cubic AgCaCoH6 (No. 216) was studied in G0W0+BSE, where its refractive index at 589 nm with excitons equals 2.319.
Within HSE06+BSE, orthorhombic LiGaSSe (No. 24) (-1% biaxial strain in the (010) plane) is found to have a refractive index at 589 nm with excitons of 2.571.
rhombohedral MgY2GeO6 (No. 148) was studied in G0W0+BSE, where its refractive index at 589 nm with excitons equals 2.014.
hexagonal YSH (No. 187) (+1.6% biaxial strain in the (11-20) plane, other dimensions held) was studied in HSE06+BSE, where its refractive index at 589 nm with excitons equals 2.996.